Computed values

- SrPbHfTiO₆ [I-4, #82]: PBE volume of the unit cell (Z = 2) 264.3 Å³, volume per atom 13.22 Å³
- HfZr₂TiO₈ [Pmm2, #25]: PBE volume of the unit cell 133.5 Å³, number of atoms in the cell 12
- CdZnSiSe4 [I-4]: r2SCAN unit cell volume 348.7 Å³, number of atoms in the cell 14
- BiSbSeTe₂ [Cm, #8]: PBE+D3 cell volume V (10 atoms) 317.0 Å³
- Na₃Ca₂PdO₆ [C2/m, #12]: r2SCAN volume of the conventional unit cell (24 atoms) 300.7 Å³
- CaLi2Al [P63/mmc]: r2SCAN volume of the conventional unit cell (8 atoms) 182.3 Å³
- BaLiCu₂ [R3m, #160]: r²SCAN+D3(BJ) unit cell volume (hexagonal axes) 271.0 Å³, number of atoms in the cell 12
- Mo2Au [Fmmm]: PET-OMat-S (machine-learned potential) cell volume V (12 atoms) 196.8 Å³, volume per atom 16.40 Å³
- KBaLaWO₆ [F-43m, #216]: PET-OMAD-S (machine-learned potential) unit cell volume (Z = 4) 635.7 Å³
- HfMoS5 [I4mm]: PBEsol unit cell volume 476.3 Å³, number of formula units Z 2
- rock-salt SrS [Fm-3m]: PBE unit cell volume (Z = 4) 222.7 Å³
- stishovite (SiO2) [P42/mnm]: non-SCC DFTB (tight binding) unit-cell volume 44.88 Å³, number of formula units Z 2
- TiNb₂W₂C₅ [R-3m, #166]: r2SCAN conventional cell volume (hexagonal axes, Z = 3) 317.7 Å³
- Mg₄Pt₂PdIn [C2/m, #12]: PBEsol unit cell volume (Z = 2) 266.2 Å³
- ordered Mg₀.₂₅Zn₀.₇₅S [P-43m, #215]: PET-MAD-S 1.6 (machine-learned potential) volume of the conventional unit cell 162.5 Å³, number of atoms in the cell 8
- CaLaScO₄ [C2/m, #12]: PBE volume of the conventional unit cell (Z = 4) 404.3 Å³
- RhCu₃Al₄ [P4/mmm, #123]: PBEsol cell volume V 103.7 Å³, number of formula units Z 1
- caesium [Im-3m, #229]: r²SCAN+SOC unit cell volume 245.9 Å³, number of atoms in the cell 2, volume per atom 122.9 Å³
- LaNd₂SnO [P4/mmm, #123]: HSE06 unit cell volume 123.7 Å³, number of formula units Z 1
- Cu4Al [R-3m]: EAM (force field) cell volume (hexagonal axes, 15 atoms) 185.8 Å³
- Ba₃Pd₂Zn₄ [C2/m, #12]: PET-OMat-S (machine-learned potential) unit cell volume 503.8 Å³, number of atoms in the cell 18
- MoCo₂Ni [P4/mmm, #123]: r2SCAN volume of the conventional unit cell (Z = 1) 45.43 Å³
- In₄Al₃GaS₁₂ [R3, #146]: r²SCAN+D3(BJ) conventional cell volume (hexagonal axes) 1164 Å³, number of formula units Z 3
- BaMg₂AuSi [Fmm2, #42]: MS-PBEl unit cell volume (20 atoms) 494.9 Å³, volume per atom 24.75 Å³